Crystal  Symmetry  Functional  Result
MgHfPd2  Cmmm  r2SCAN  unit-cell volume (Z = 2) 139.3 Å³; volume per atom 17.41 Å³
GaAlNAs  P3m1  r2SCAN  cell volume V 130.0 Å³; number of formula units Z 2; volume per atom 16.25 Å³
TiNbC  P3m1  PET-MAD-S 1.6 (machine-learned potential)  unit-cell volume 40.82 Å³; number of atoms in the cell 3; volume per atom 13.61 Å³
Ru5Ni5IrCo  Imm2  PBEsol  volume of the unit cell (Z = 2) 288.4 Å³; volume per atom 12.02 Å³
Zr2SnPtS8  C2/m  r2SCAN  volume of the unit cell 547.9 Å³; number of formula units Z 2
Ni5CuIn2  R-3m  r2SCAN  volume of the unit cell (hexagonal axes) 306.4 Å³; number of atoms in the cell 24
La4WAs2Te  P2/m  HSE12  volume of the conventional unit cell (8 atoms) 245.3 Å³
CrPtPdCu  F222  optPBE-vdW  unit cell volume (Z = 4) 227.8 Å³; volume per atom 14.24 Å³
Cu2SbPS8  C2  HSE06+D3(BJ)  volume of the conventional unit cell (24 atoms) 560.4 Å³; volume per atom 23.35 Å³
cadmium(II) sulfide  Pm-3n  r2SCAN  unit cell volume (12 atoms) 377.9 Å³; volume per atom 31.49 Å³
Nb3Ga  Pmmn  r2SCAN+SOC  cell volume V (Z = 2) 138.5 Å³
Ag3CuAl8  C222  PBE  volume of the unit cell (Z = 2) 412.4 Å³